At the HSE06 level, the (10-11) surface of WTeO6 (space group R-3) (ending in half a plane of Te over O, from the bulk band edges) shows a surface electron affinity of 4.67 eV. At the PET-OMAD-S (machine-learned potential) level, the (100) tetragonal PtIrLaSi₂ surface (space group P4/nmm) (6.3 Å slab) shows a specific surface energy of 1.50 J/m2. According to r2SCAN with HSE06 band edges, interstitial S in tetragonal Ga₂ZnS₄ (space group P4̄2m) has a (2+/+) charge transition level above the VBM of 0.72 eV, a (2+/+) charge transition level below the CBM of 2.45 eV, a (+/0) charge transition level above the VBM of 0.76 eV and a donor ionization energy (+/0) of 2.42 eV. At the r2SCAN level, Pt substituting for Ni at the NiSi(100)/Si(111) interface (areal density 1.3 × 10¹⁴ cm⁻²) (remark: an idealized interface; this method failed its lab check) shows an n-type Schottky barrier height of 0.28 eV and a Schottky barrier height to p-type material, φBp of 0.49 eV.